Simulation summary

Q: What does DFT-r2SCAN give for SrMg2MoN4 (space group Pmn21) (at 600 K)?
A: The lattice thermal conductivity within one 100 nm grain (a) is 3.6 W/(m K), the lattice thermal conductivity within one 100 nm grain (b) is 2.0 W/(m K) and the lattice thermal conductivity within one 100 nm grain (c) is 2.8 W/(m K).

Q: What does DFT-r2SCAN give for γ-Li3VO4 (for T = 300 K)?
A: The lattice thermal conductivity within one 100 nm grain (a) is 5.7 W/(m K), the lattice thermal conductivity within one 100 nm grain (b) is 8.4 W/(m K) and the lattice thermal conductivity within one 100 nm grain (c) is 8.2 W/(m K).

Q: What does DFT-r2SCAN give for LiYbF4 (space group I41/a, no. 88) (for T = 300 K)?
A: The lattice thermal conductivity within one 100 nm grain (a) is 3.3 W/(m K), the lattice thermal conductivity within one 100 nm grain (b) is 3.3 W/(m K) and the lattice thermal conductivity within one 100 nm grain (c) is 4.1 W/(m K).

Task: estimate the r²SCAN+rVV10 result for BaDyCuTe3 (space group Cmcm, no. 63) (for T = 300 K).
Answer: lattice thermal conductivity within one 100 nm grain (a) 1.9 W/(m K), lattice thermal conductivity within one 100 nm grain (b) 0.66 W/(m K) and lattice thermal conductivity within one 100 nm grain (c) 1.1 W/(m K)

Task: estimate the r²SCAN+rVV10 result for MgInGaSe4 (space group I-4) (at 300 K).
Answer: lattice thermal conductivity within one 100 nm grain (a) 2.8 W/(m K), lattice thermal conductivity within one 100 nm grain (b) 2.8 W/(m K) and lattice thermal conductivity within one 100 nm grain (c) 3.1 W/(m K)